Task: estimate the DFT (PBEsol) result for orthorhombic AlGeV (Fdd2, #43).
Answer: cell volume (24 atoms) 341.4 Å³ and volume per atom 14.22 Å³

Task: estimate the r2SCAN meta-GGA result for Li3Sc2Nb2C3 (P-3m1).
Answer: unit cell volume 164.1 Å³ and number of atoms in the cell 10

Q: What does r2SCAN meta-GGA give for Y5Os2Si (I4/mcm)?
A: The unit cell volume (32 atoms) is 789.1 Å³.

Task: estimate the r2SCAN+rVV10 result for perovskite CuF₃K (I4/mcm, #140).
Answer: cell volume 260.2 Å³, number of atoms in the cell 20 and volume per atom 13.01 Å³

Task: estimate the r2SCAN+rVV10 result for tetragonal Cl₅I₂K₂Pu₂ (I4/mmm, #139).
Answer: cell volume V (22 atoms) 869.9 Å³

Task: estimate the rev-vdW-DF2 result for tetragonal F₄PbSn.
Answer: unit cell volume 194.4 Å³, number of atoms in the cell 12 and volume per atom 16.20 Å³

Q: What does PET-MAD-S 1.6 (machine-learned potential) give for rhombohedral AuO₃V (R-3, #148)?
A: The unit-cell volume (hexagonal axes, Z = 6) is 365.7 Å³ and the volume per atom is 12.19 Å³.

Q: What does r2SCAN meta-GGA give for SrMoO2N (Pmma)?
A: The unit cell volume is 125.3 Å³ and the number of formula units Z is 2.

Q: What does r2SCAN+U+rVV10 give for tetragonal Cl₆CuFeK₂ (P4/m, #83)?
A: The unit-cell volume is 453.6 Å³ and the number of atoms in the cell is 20.

Q: What does HSE06 hybrid DFT give for Ca3Cu12CdSn16O48 (Fm-3)?
A: The unit cell volume (320 atoms) is 3587 Å³.

Q: What does DFT (PBEsol) give for rhombohedral NZnZr₂ (R-3m, #166)?
A: The unit cell volume (hexagonal axes, 12 atoms) is 188.5 Å³ and the volume per atom is 15.71 Å³.

Q: What does r2SCAN meta-GGA give for triclinic AlBa₂MnN₃ (P-1, #2)?
A: The volume of the conventional unit cell is 235.8 Å³, the number of formula units Z is 2 and the volume per atom is 16.84 Å³.

Q: What does r2SCAN meta-GGA give for KTlBa5Nb8O26 (P4/mmm)?
A: The cell volume (Z = 1) is 638.8 Å³.

Task: estimate the B3LYP+SOC result for Na2SrSnCl6 (R3).
Answer: volume of the conventional unit cell (hexagonal axes) 896.8 Å³ and number of atoms in the cell 30

Task: estimate the SevenNet-l3i5 (machine-learned potential) result for Ga4AlP4Sb (Cm).
Answer: unit cell volume (20 atoms) 447.4 Å³ and volume per atom 22.37 Å³

Q: What does r2SCAN+U give for monoclinic F₆Na₃V (P2₁/c, #14)?
A: The cell volume V is 246.6 Å³ and the number of atoms in the cell is 20.